{"compound": "ZrTaN", "space_group": "No. 129", "method": "PBEsol", "out-of-plane (c-axis) ρλ product [10⁻¹⁶ Ω m²]": 16.32}
{"compound": "Sr2CaInC", "space_group": "P4/mmm", "method": "r²SCAN", "out-of-plane (c-axis) ρλ product [10⁻¹⁶ Ω m²]": 18.50}
{"compound": "LaSc2Zn", "space_group": "P4/mmm", "method": "r²SCAN", "out-of-plane (c-axis) ρλ product [10⁻¹⁶ Ω m²]": 18.57}
{"compound": "LaNi2Al3", "space_group": "No. 191", "method": "r²SCAN", "out-of-plane (c-axis) ρλ product [10⁻¹⁶ Ω m²]": 12.56}
{"compound": "SrMgAg2In2", "space_group": "No. 164", "method": "r²SCAN", "out-of-plane (c-axis) ρλ product [10⁻¹⁶ Ω m²]": 32.98}
{"compound": "LaCd2SnGe", "space_group": "I4mm", "method": "PBEsol", "out-of-plane (c-axis) ρλ product [10⁻¹⁶ Ω m²]": 14.86}